First-principles data

La16FeIr7O48 (P-1) / DFT-r2SCAN / incompressibility: 82 GPa
L11 NiCu (R-3m) / DFT-r2SCAN (remark: metallic, and in good metals electrons carry most of the heat) / ratio of bulk to shear moduli (K/G): 2.39 / longitudinal sound velocity: 5.69 km s⁻¹ / shear-wave speed cs: 2.95 km s⁻¹ / vm: 3.30 km s⁻¹ / θ_Debye: 443 K / minimum lattice thermal conductivity: 1.3 W m⁻¹ K⁻¹
IrLa3 (Pnma, no. 62) / DFT-r2SCAN / 5d-projected local density of states at the Fermi level per eV per lanthanum atom: 0.96 / 4f-projected local density of states at the Fermi level per eV per lanthanum atom: 0.088 / 5d-projected local density of states at the Fermi level per eV per iridium atom: 0.22
Mo2CuBiO8 (P1, no. 1) / r2SCAN shifted to the HSE06 gap+SOC / calculated blueshift of the absorption onset from the bandgap: 0.13 eV / photon energy at which the direct absorption coefficient reaches 10 μm⁻¹: 2.05 eV / absorption coefficient at 589 nm from direct transitions: 13 per μm / theoretical maximum power conversion efficiency of a 0.5 μm thick solar cell from direct absorption: 24.4 %
C8H10CoN4O6S2 (P-1) / r2SCAN+rVV10 / Vzz(Co): 8.91 ×10²¹ V/m² / ηQ(Co): 0.78 / size of the Co NMR quadrupolar coupling CQ: 90.5 MHz / highest Co NQR frequency: 18.1 MHz / Vzz(S): 20.7 ×10²¹ V/m² / ηQ(S): 0.43
Sn2Au2Mg2Sr (R-3m, no. 166) / DFT-r2SCAN / rigidity modulus: 25.9 GPa / E: 67.3 GPa / Poisson ratio (ν): 0.30 / density: 7.62 g/cm^3 / B: 53.2 GPa / universal anisotropy index (5G_V/GR + KV/KR − 6): 4.0
disilicon dinitride oxide (Cmc2_1, no. 36), pair made of C at the N position and P at the Si position (C_N–P_Si) / PBE0 / (+/0) defect level above the top of the valence band: 1.81 eV / (0/2-) defect level above the top of the valence band: 6.06 eV
VBaO3 (P1, no. 1) / r2SCAN+U / ratio of bulk to shear moduli (K/G): 1.71 / longitudinal sound velocity: 5.98 km s⁻¹ / shear-wave speed cs: 3.43 km s⁻¹ / vm: 3.81 km s⁻¹ / θ_Debye: 482 K / minimum lattice thermal conductivity: 1.3 W m⁻¹ K⁻¹